We ran MACE-MPA-0 (machine-learned potential) on NaV2O5 in Pmmn and found that its unit cell volume is 215.2 Å³ and its number of atoms in the cell is 16.
When orthorhombic CNb3 in Pmmn, #59 is calculated with DFT-r2SCAN, the unit cell volume (8 atoms) is 122.3 Å³.
We ran r2SCAN+D3(BJ) on triclinic Br4GaHg in P-1, #2 and found that its unit cell volume (Z = 2) is 374.8 Å³.
We ran HSE06+D3 on orthorhombic carbon monoxide (CO) in Pnma, #62 and found that its unit cell volume is 175.9 Å³, its number of atoms in the cell is 8 and its volume per atom is 21.99 Å³.